Task: estimate the SG4 result for BaCu2O2 (space group I41/amd).
Answer: unit cell volume 320.5 Å³ and number of formula units Z 4

Task: estimate the DFT-r2SCAN result for ScTi4Ni5 (space group P4/mmm).
Answer: unit cell volume (Z = 1) 139.1 Å³ and volume per atom 13.91 Å³